{"formula": "orthorhombic Tl2TiO3", "sg": "Pnma", "case": "holes", "xc": "HSE06 + SOC", "Seebeck coefficient S at T = 300 K and doping concentration 1e+18 cm⁻³ [μV/K]": 736, "Seebeck coefficient S at T = 300 K and doping concentration 1e+19 cm⁻³ [μV/K]": 537, "Seebeck coefficient S at T = 300 K and doping concentration 1e+20 cm⁻³ [μV/K]": 339, "Seebeck coefficient S at T = 300 K and doping concentration 1e+21 cm⁻³ [μV/K]": 137}
{"formula": "MgZn2O3", "sg": "Imm2", "case": "electrons", "xc": "r2SCAN + SOC", "Seebeck coefficient S at T = 300 K and doping concentration 1e+18 cm⁻³ [μV/K]": -326, "Seebeck coefficient S at T = 300 K and doping concentration 1e+19 cm⁻³ [μV/K]": -146, "Seebeck coefficient S at T = 300 K and doping concentration 1e+20 cm⁻³ [μV/K]": -40}